orthorhombic LaY$_2$Pd$_2$AgIn$_3$ [Amm2, No. 38] by DFT-r2SCAN -> average interband contribution to Im(ε) in the 800–2500 nm range 30
NaInSe$_2$ (01$\bar{1}$2) on top of Sb$_2$TeSe$_2$ (0001) by r2SCAN+rVV10 -> work of separation 0.21 J/m2, minimum interfacial distance 3.55 Å
rhombohedral ScZr$_3$Fe$_8$ [R3m, No. 160] by DFT-r2SCAN -> local magnetic moment on Sc -0.64 μB
orthorhombic Ca$_3$Cr$_2$O$_7$ [Cmc2$_1$, No. 36] by r2SCAN+U -> rms atomic displacement of calcium per Cartesian direction at 298 K 0.085 Å, rms atomic displacement of chromium per Cartesian direction at 298 K 0.059 Å, rms atomic displacement of oxygen per Cartesian direction at 298 K 0.083 Å
tetragonal Sr$_4$CdZn [P4/mmm, No. 123] by DFT-r2SCAN -> E$_{hull}$ 7 meV atom⁻¹, cohesive energy E$_c$ 1.80 eV atom⁻¹, mass per unit volume 3.75 g/cm^3
rhombohedral Pd$_3$SeS$_5$ [R3, No. 146] by r2SCAN+D3(BJ) -> lowest zone-centre optic mode frequency (negative when imaginary) 134.5 cm⁻¹
ScGa15Te8Se32 [I-4] by HSEsol -> heat of formation -0.55 eV atom⁻¹
rhombohedral FeSeF$_7$ [R3c, No. 161] by r2SCAN+U+rVV10 -> largest local moment 4.07 μB, saturation magnetization 0.00 T, energy gain of the FM state over the most stable alternative spin configuration -85 meV per magnetic atom
cubic Mg$_6$TiO$_8$ [Fm$\bar{3}$m, No. 225], -1.5% uniaxial strain along [001] by HSE06+BSE -> E$_b$ (lowest direct exciton) 1.862 eV, optical gap (lowest bright exciton) 3.870 eV, index of refraction n at a wavelength of 589 nm accounting for electron-hole attraction 1.899
Sc2SiGeTe6 [R3] by rVV10 -> heat of formation -0.63 eV atom⁻¹
tetragonal Ti$_5$Fe$_4$In [P4/mmm, No. 123] by DFT-r2SCAN -> average QTAIM atomic volume of Ti 10.8 Å³, average QTAIM atomic volume of Fe 17.2 Å³, average QTAIM atomic volume of In 24.3 Å³
Ir (001) on a spinel-structured MgGa$_2$O$_4$ (001) substrate by r2SCAN+rVV10 with HSE06 band edges -> barrier height Φ$_{Bn}$ 1.79 eV
tetragonal Np$_2$Rh$_2$In [P4/mbm, No. 127] by DFT-r2SCAN -> density of states at the Fermi level with spin-orbit coupling 0.91 per eV per atom
monoclinic C$_{14}$H$_{12}$Br$_2$O$_2$ [C2/c, No. 15] by r2SCAN + spin-orbit coupling -> magnitude of the valence-band spin splitting 0.00 meV, valence-band spin-splitting coefficient α 0.00 eV Å, CB spin splitting 0.00 meV, conduction-band spin-splitting coefficient α 0.00 eV Å
ZnWO3F2 [Cmcm] by DFT-r2SCAN -> electron effective mass m$_e$* along the a direction 0.63 m₀, electron mass parallel to the b-axis 2.8 m₀, effective mass of electrons along the crystallographic c axis 4.2 m₀
monoclinic Mg$_2$SbH [P2$_1$/m, No. 11] by DFT-r2SCAN -> effective mass of electrons 0.35 m₀